Computed values

zirconium ruthenium silicide (ZrRu$_2$Si$_2$) (I4/mmm, No. 139); DFT (r2SCAN); Bader partial charge averaged over Zr sites: 1.79 e; Bader partial charge averaged over Ru sites: -1.27 e; Bader partial charge averaged over Si sites: 0.37 e
Ca-Zr-Zn compound CaZrZn (I4/mmm, No. 139); DFT (r2SCAN); Bader partial charge averaged over Ca sites: 0.92 e; Bader partial charge averaged over Zr sites: 0.76 e; Bader partial charge averaged over Zn sites: -1.60 e
FeTi$_3$V$_2$(PO$_4$)$_6$ (R3, No. 146); r²SCAN+U; Bader partial charge averaged over Fe sites: 1.60 e; Bader partial charge averaged over Ti sites: 2.47 e; Bader partial charge averaged over V sites: 1.66 e; Bader partial charge averaged over P sites: 3.90 e; Bader partial charge averaged over O sites: -1.49 e
Ag2CuGaS4 (I-4); DFT (r2SCAN); Bader partial charge averaged over Ag sites: 0.49 e; Bader partial charge averaged over Cu sites: 0.66 e; Bader partial charge averaged over Ga sites: 1.29 e; Bader partial charge averaged over S sites: -0.74 e
Ag2WTe4O12 (C2/c); DFT (r2SCAN); Bader partial charge averaged over Ag sites: 0.72 e; Bader partial charge averaged over W sites: 3.09 e; Bader partial charge averaged over Te sites: 2.42 e; Bader partial charge averaged over O sites: -1.18 e
C$_{15}$H$_{12}$F$_3$N$_3$ (P$\bar{1}$, No. 2); r²SCAN+rVV10; Bader partial charge averaged over C sites: 0.28 e; Bader partial charge averaged over H sites: 0.06 e; Bader partial charge averaged over N sites: -0.96 e; Bader partial charge averaged over F sites: -0.67 e
indium niobium chloride (In$_2$NbCl$_6$) (P2$_1$/c, No. 14); r²SCAN+rVV10; Bader partial charge averaged over In sites: 0.85 e; Bader partial charge averaged over Nb sites: 2.18 e; Bader partial charge averaged over Cl sites: -0.64 e
silver manganese bromide (Ag$_3$MnBr$_8$) (C2/m, No. 12); r²SCAN+U+rVV10; Bader partial charge averaged over Ag sites: 0.65 e; Bader partial charge averaged over Mn sites: 1.35 e; Bader partial charge averaged over Br sites: -0.41 e